Computed values

At the SCAN level, Pd3Sn (Fm-3m) shows a unit-cell volume (Z = 4) of 254.3 Å³.
According to r²SCAN, Be4GeSiSe4 (R3m) has a unit-cell volume (hexagonal axes, 30 atoms) of 546.6 Å³.
According to r²SCAN, Heusler Co2TiAl (Fm-3m) has a unit-cell volume of 197.3 Å³ and a number of atoms in the cell of 16.
At the rev-vdW-DF2 level, Hg4Se3S (Pm) shows a unit cell volume of 213.3 Å³ and a number of atoms in the cell of 8.